Calculated properties

r²SCAN gives CoSc3Zr in #12 a site moments (Co) of 1.33 μB. r²SCAN+rVV10 predicts that Mn2Te6TiTl2 in #12 has a site moments (Mn) of 4.10 μB and a site moments (Ti) of 0.40 μB. r²SCAN predicts that GaNi4Pt4 in #139 has a site moments (Ni) of 0.79 μB and a site moments (Pt) of 0.21 μB. r²SCAN+U+rVV10 gives CrHP2O7·7H2O in #2 a site moments (Cr) of 2.43 μB.